First-principles data

## ThCu2H2 (space group #191)
DFT (PBEsol) results
unit cell volume: 59.36 Å³
number of formula units Z: 1
volume per atom: 11.87 Å³

## CoFeAs (space group #129)
PET-OMat-S (machine-learned potential) results
cell volume V (Z = 2): 76.87 Å³

## Ba3VP3 (space group #14)
DFT (PBE) results
unit cell volume: 827.4 Å³
number of atoms in the cell: 28

## TiSnSb (space group #70)
DFT (PBEsol) results
volume of the conventional unit cell (Z = 16): 1015 Å³

## Sc4NS3 (space group Cmmm)
DFT (PBEsol) results
conventional cell volume: 249.6 Å³
number of atoms in the cell: 16
volume per atom: 15.60 Å³

## MgS2 (space group R-3m)
DFT (PBEsol) results
remark: doubtful: it relaxed to a cell whose proportions differ from the given one's by over 8%
unit cell volume (hexagonal axes): 182.6 Å³
number of formula units Z: 3

## CuAl2O4 (copper(II) aluminate) (space group #141)
r2SCANh results
unit cell volume (Z = 4): 259.0 Å³
volume per atom: 9.250 Å³

## Ni4Au (space group #12)
hybrid DFT (HSE06) results
remark: doubtful: the cell isn't fully relaxed
unit-cell volume (Z = 2): 130.6 Å³

## KHg2UCl6 (space group Fm-3m)
r2SCAN+U results
unit cell volume: 1458 Å³
number of formula units Z: 4

## SiGe (space group Imm2)
DFT (r2SCAN) results
unit-cell volume: 256.9 Å³
number of atoms in the cell: 12

## wurtzite beryllium selenide
MS2 results
cell volume: 67.93 Å³
number of formula units Z: 2
volume per atom: 16.98 Å³

## Sr2N2Cl (space group #15)
HISS results
volume of the conventional unit cell (Z = 4): 395.3 Å³
volume per atom: 19.77 Å³